Calculated properties

| Crystal | Space group | Functional | Remark | Total magnetic moment [μB/formula unit] |
|---|---|---|---|---|
| tetragonal potassium orthovanadate | I-42m | r2SCAN+D3 | - | 0.00 |
| tetragonal La3FeAl2O9 | P4/mmm | WC | doubtful; another spin order may be lower | 2.42 |
| SrHI | Pnma | r2SCAN+rVV10 | - | 0.00 |
| triclinic As9S7 | P1 | r2SCAN+rVV10 | - | 0.00 |
| tetragonal LaPd2Ga2 | P4/nmm | r²SCAN | - | 0.00 |
| scheelite-type europium orthovanadate | - | r²SCAN | - | 6.0 |
| Ag3CdCl6 | P21/c | r²SCAN | - | 0.88 |
| tetragonal Ba2ReO4 | I4/mmm | HSE06 | - | 0.00 |
| Cd3In3As2PSe3 | Cm | r²SCAN | - | 0.00 |
| tetragonal Sc2Ge | I4/mmm | r²SCAN | - | 0.4 |
| tetragonal CsAg7Bi8F32 | I4/mmm | r2SCAN0 | - | 0.00 |
| monoclinic TiVO2(OH)4 | C2 | r2SCAN+rVV10 | - | 0.00 |
| monoclinic Fe2PtNi4 | Cm | PBEsol | another spin order may be lower | 8.2 |
| orthorhombic lanthanum cobaltite | Imma | PBEsol | another spin order may be lower | 1.14 |
| trigonal PdCo | P-3m1 | vdW-DF2 | - | 2.09 |
| monoclinic NbVO3F3 | C2 | r2SCAN+rVV10 | the magnetic order is undecided | 1.00 |